compound, space group, functional, result
orthorhombic Mo5CoRh6, Immm, r2SCAN meta-GGA, Fermi-level DOS projected onto Mo 4d orbitals (per eV per Mo atom) 0.72; Fermi-level DOS projected onto Co 3d orbitals (per eV per Co atom) 0.80; Fermi-level DOS projected onto Rh 4d orbitals (per eV per Rh atom) 0.41
orthorhombic tricopper silicide, Cmcm, r2SCAN meta-GGA, Fermi-level DOS projected onto Cu 3d orbitals (per eV per Cu atom) 0.099; Fermi-level DOS projected onto Si 3p orbitals (per eV per Si atom) 0.42
orthorhombic Sc3Pt4Al4, Immm, r2SCAN meta-GGA, Fermi-level DOS projected onto Sc 3d orbitals (per eV per Sc atom) 0.99; Fermi-level DOS projected onto Pt 5d orbitals (per eV per Pt atom) 0.18; Fermi-level DOS projected onto Al 3p orbitals (per eV per Al atom) 0.40
tetragonal RhPd4Pt15, P4/mmm, r2SCAN meta-GGA, Fermi-level DOS projected onto Rh 4d orbitals (per eV per Rh atom) 1.64; Fermi-level DOS projected onto Pd 4d orbitals (per eV per Pd atom) 1.45; Fermi-level DOS projected onto Pt 5d orbitals (per eV per Pt atom) 1.43
tetragonal Ca5Pd2Ge, I4/mcm, r2SCAN meta-GGA, Fermi-level DOS projected onto Ca 3d orbitals (per eV per Ca atom) 0.38; Fermi-level DOS projected onto Pd 4d orbitals (per eV per Pd atom) 0.085; Fermi-level DOS projected onto Ge 4s orbitals (per eV per Ge atom) 0.027; Fermi-level DOS projected onto Ge 4p orbitals (per eV per Ge atom) 0.52
orthorhombic Mg2Pd5Au, Pbam, r2SCAN meta-GGA, Fermi-level DOS projected onto Pd 4d orbitals (per eV per Pd atom) 0.80; Fermi-level DOS projected onto Au 5d orbitals (per eV per Au atom) 0.22
MgSn3, Pm-3m, r2SCAN meta-GGA, Fermi-level DOS projected onto Sn 5s orbitals (per eV per Sn atom) 0.055; Fermi-level DOS projected onto Sn 5p orbitals (per eV per Sn atom) 0.31
Mn3Co, I4/mmm, r2SCAN meta-GGA, Fermi-level DOS projected onto Mn 3d orbitals (per eV per Mn atom) 0.35; Fermi-level DOS projected onto Co 3d orbitals (per eV per Co atom) 0.19
monoclinic Ba6SbS2Cl3, C2/m, r2SCAN+rVV10, Fermi-level DOS projected onto Ba 5d orbitals (per eV per Ba atom) 0.62; Fermi-level DOS projected onto Sb 5s orbitals (per eV per Sb atom) 0.001; Fermi-level DOS projected onto Sb 5p orbitals (per eV per Sb atom) 0.061; Fermi-level DOS projected onto S 3p orbitals (per eV per S atom) 0.025; Fermi-level DOS projected onto Cl 3p orbitals (per eV per Cl atom) 0.026
tetragonal HfTaSi2As2, P4mm, r2SCAN meta-GGA, Fermi-level DOS projected onto Hf 5d orbitals (per eV per Hf atom) 0.36; Fermi-level DOS projected onto Ta 5d orbitals (per eV per Ta atom) 0.36; Fermi-level DOS projected onto Si 3p orbitals (per eV per Si atom) 0.11; Fermi-level DOS projected onto As 4s orbitals (per eV per As atom) 0.017; Fermi-level DOS projected onto As 4p orbitals (per eV per As atom) 0.16
orthorhombic Mn5Pt6Ga, Immm, r2SCAN meta-GGA, Fermi-level DOS projected onto Mn 3d orbitals (per eV per Mn atom) 0.21; Fermi-level DOS projected onto Pt 5d orbitals (per eV per Pt atom) 0.15; Fermi-level DOS projected onto Ga 4s orbitals (per eV per Ga atom) 0.061; Fermi-level DOS projected onto Ga 4p orbitals (per eV per Ga atom) 0.31
tetragonal CaScSb, P4/nmm, r2SCAN+rVV10, Fermi-level DOS projected onto Ca 3d orbitals (per eV per Ca atom) 0.15; Fermi-level DOS projected onto Sc 3d orbitals (per eV per Sc atom) 0.42; Fermi-level DOS projected onto Sb 5s orbitals (per eV per Sb atom) 0.004; Fermi-level DOS projected onto Sb 5p orbitals (per eV per Sb atom) 0.051
cubic LaPd4Ag, F-43m, r2SCAN meta-GGA, Fermi-level DOS projected onto La 5d orbitals (per eV per La atom) 0.83; Fermi-level DOS projected onto La 4f orbitals (per eV per La atom) 0.047; Fermi-level DOS projected onto Pd 4d orbitals (per eV per Pd atom) 0.74; Fermi-level DOS projected onto Ag 4d orbitals (per eV per Ag atom) 0.026
cubic RuIrP, F-43m, r2SCAN meta-GGA, Fermi-level DOS projected onto Ru 4d orbitals (per eV per Ru atom) 1.31; Fermi-level DOS projected onto Ir 5d orbitals (per eV per Ir atom) 0.76; Fermi-level DOS projected onto P 3p orbitals (per eV per P atom) 0.14
trigonal SrAl2Si2, P-3m1, r2SCAN meta-GGA, Fermi-level DOS projected onto Sr 4d orbitals (per eV per Sr atom) 0.079; Fermi-level DOS projected onto Al 3p orbitals (per eV per Al atom) 0.032; Fermi-level DOS projected onto Si 3p orbitals (per eV per Si atom) 0.086
orthorhombic Hf4CoRu3, Pmmm, r2SCAN meta-GGA, Fermi-level DOS projected onto Hf 5d orbitals (per eV per Hf atom) 0.36; Fermi-level DOS projected onto Co 3d orbitals (per eV per Co atom) 0.30; Fermi-level DOS projected onto Ru 4d orbitals (per eV per Ru atom) 0.17
monoclinic La8AuGa2, C2/m, r2SCAN meta-GGA, Fermi-level DOS projected onto La 5d orbitals (per eV per La atom) 0.85; Fermi-level DOS projected onto La 4f orbitals (per eV per La atom) 0.11; Fermi-level DOS projected onto Au 5d orbitals (per eV per Au atom) 0.085; Fermi-level DOS projected onto Ga 4s orbitals (per eV per Ga atom) 0.027; Fermi-level DOS projected onto Ga 4p orbitals (per eV per Ga atom) 0.30
La2AgAu3In4, P-4m2, r2SCAN meta-GGA, Fermi-level DOS projected onto La 5d orbitals (per eV per La atom) 1.01; Fermi-level DOS projected onto La 4f orbitals (per eV per La atom) 0.12; Fermi-level DOS projected onto Ag 4d orbitals (per eV per Ag atom) 0.078; Fermi-level DOS projected onto Au 5d orbitals (per eV per Au atom) 0.10; Fermi-level DOS projected onto In 5s orbitals (per eV per In atom) 0.044; Fermi-level DOS projected onto In 5p orbitals (per eV per In atom) 0.54
CoIrSi, Pnma, r2SCAN meta-GGA, Fermi-level DOS projected onto Co 3d orbitals (per eV per Co atom) 0.71; Fermi-level DOS projected onto Ir 5d orbitals (per eV per Ir atom) 0.38; Fermi-level DOS projected onto Si 3p orbitals (per eV per Si atom) 0.16
rhombohedral LaMgAu4Ga2, R-3m, r2SCAN meta-GGA, Fermi-level DOS projected onto La 5d orbitals (per eV per La atom) 0.69; Fermi-level DOS projected onto La 4f orbitals (per eV per La atom) 0.084; Fermi-level DOS projected onto Au 5d orbitals (per eV per Au atom) 0.083; Fermi-level DOS projected onto Ga 4s orbitals (per eV per Ga atom) 0.074; Fermi-level DOS projected onto Ga 4p orbitals (per eV per Ga atom) 0.52
TiNbZn, C2/m, r2SCAN meta-GGA, Fermi-level DOS projected onto Ti 3d orbitals (per eV per Ti atom) 0.72; Fermi-level DOS projected onto Nb 4d orbitals (per eV per Nb atom) 0.67; Fermi-level DOS projected onto Zn 3d orbitals (per eV per Zn atom) 0.012
orthorhombic Y5RhAu2, Pbam, r2SCAN meta-GGA, Fermi-level DOS projected onto Y 4d orbitals (per eV per Y atom) 0.92; Fermi-level DOS projected onto Rh 4d orbitals (per eV per Rh atom) 0.11; Fermi-level DOS projected onto Au 5d orbitals (per eV per Au atom) 0.068
NbCoB, P-62m, r2SCAN meta-GGA, Fermi-level DOS projected onto Nb 4d orbitals (per eV per Nb atom) 0.44; Fermi-level DOS projected onto Co 3d orbitals (per eV per Co atom) 0.40; Fermi-level DOS projected onto B 2p orbitals (per eV per B atom) 0.12
RhPd5In2, Pbam, r2SCAN meta-GGA, Fermi-level DOS projected onto Rh 4d orbitals (per eV per Rh atom) 2.18; Fermi-level DOS projected onto Pd 4d orbitals (per eV per Pd atom) 0.73; Fermi-level DOS projected onto In 5s orbitals (per eV per In atom) 0.18; Fermi-level DOS projected onto In 5p orbitals (per eV per In atom) 0.14
La10Ga3Te3, P-62m, r2SCAN meta-GGA, Fermi-level DOS projected onto La 5d orbitals (per eV per La atom) 0.96; Fermi-level DOS projected onto La 4f orbitals (per eV per La atom) 0.088; Fermi-level DOS projected onto Ga 4s orbitals (per eV per Ga atom) 0.010; Fermi-level DOS projected onto Ga 4p orbitals (per eV per Ga atom) 0.55; Fermi-level DOS projected onto Te 5s orbitals (per eV per Te atom) 0.012; Fermi-level DOS projected onto Te 5p orbitals (per eV per Te atom) 0.064
monoclinic Y6SnSe3S2, C2/m, r2SCAN meta-GGA, Fermi-level DOS projected onto Y 4d orbitals (per eV per Y atom) 0.55; Fermi-level DOS projected onto Sn 5s orbitals (per eV per Sn atom) 0.004; Fermi-level DOS projected onto Sn 5p orbitals (per eV per Sn atom) 0.12; Fermi-level DOS projected onto Se 4p orbitals (per eV per Se atom) 0.061; Fermi-level DOS projected onto S 3p orbitals (per eV per S atom) 0.042
orthorhombic Ag14AuTe, Amm2, r2SCAN meta-GGA, Fermi-level DOS projected onto Ag 4d orbitals (per eV per Ag atom) 0.038; Fermi-level DOS projected onto Au 5d orbitals (per eV per Au atom) 0.073; Fermi-level DOS projected onto Te 5s orbitals (per eV per Te atom) 0.031; Fermi-level DOS projected onto Te 5p orbitals (per eV per Te atom) 0.44
cubic La7In, Fm-3m, r2SCAN meta-GGA, Fermi-level DOS projected onto La 5d orbitals (per eV per La atom) 1.01; Fermi-level DOS projected onto La 4f orbitals (per eV per La atom) 0.13; Fermi-level DOS projected onto In 5s orbitals (per eV per In atom) 0.058; Fermi-level DOS projected onto In 5p orbitals (per eV per In atom) 0.76
monoclinic MnFe2Pd6, C2/m, r2SCAN meta-GGA, Fermi-level DOS projected onto Mn 3d orbitals (per eV per Mn atom) 0.23; Fermi-level DOS projected onto Fe 3d orbitals (per eV per Fe atom) 0.96; Fermi-level DOS projected onto Pd 4d orbitals (per eV per Pd atom) 0.28
rhombohedral PdZr3S6, R-3, r2SCAN meta-GGA, Fermi-level DOS projected onto Pd 4d orbitals (per eV per Pd atom) 0.36; Fermi-level DOS projected onto Zr 4d orbitals (per eV per Zr atom) 0.14; Fermi-level DOS projected onto S 3p orbitals (per eV per S atom) 0.064
trigonal NiCoAsO6, P-31c, r2SCAN+U, Fermi-level DOS projected onto Ni 3d orbitals (per eV per Ni atom) 0.29; Fermi-level DOS projected onto Co 3d orbitals (per eV per Co atom) 0.46; Fermi-level DOS projected onto As 4s orbitals (per eV per As atom) 0.002; Fermi-level DOS projected onto As 4p orbitals (per eV per As atom) 0.007; Fermi-level DOS projected onto O 2p orbitals (per eV per O atom) 0.44
monoclinic Ba5Pd2Au5, C2/m, r2SCAN meta-GGA, Fermi-level DOS projected onto Ba 5d orbitals (per eV per Ba atom) 0.67; Fermi-level DOS projected onto Pd 4d orbitals (per eV per Pd atom) 0.15; Fermi-level DOS projected onto Au 5d orbitals (per eV per Au atom) 0.051